First-principles data

Compound, Symmetry, System, Theory, Result
monoclinic NbNiO4(100) surface, C2/m, t_film = 11.4 Å, PBEsol+DMFT, electronic specific heat coefficient Cel/T 20.358 mJ/(mol K²)
monoclinic Bi4In2LaBa2, C2/m, -, r2SCAN+rVV10, E_above_hull 43 meV per atom; energy of cohesion 3.49 eV atom⁻¹; DOS(EF) 0.38 per eV per atom; bare linear specific-heat coefficient γb 8.01 mJ/(mol K²); crystallographic density Dx 7.48 g cm⁻³; heat of formation with spin-orbit effects included -0.797 eV atom⁻¹
La4GaSn3, Pmm2, -, r2SCAN meta-GGA, E_above_hull 33 meV per atom; energy of cohesion 4.42 eV atom⁻¹; DOS(EF) 0.50 per eV per atom; bare linear specific-heat coefficient γb 9.52 mJ/(mol K²); crystallographic density Dx 6.50 g cm⁻³; heat of formation with spin-orbit effects included -0.876 eV atom⁻¹
tetragonal AlGaTa4, P4/mcc, -, r2SCAN meta-GGA, E_above_hull 46 meV per atom; energy of cohesion 6.63 eV atom⁻¹; DOS(EF) 0.53 per eV per atom; bare linear specific-heat coefficient γb 7.56 mJ/(mol K²); crystallographic density Dx 13.42 g cm⁻³; heat of formation with spin-orbit effects included -0.268 eV atom⁻¹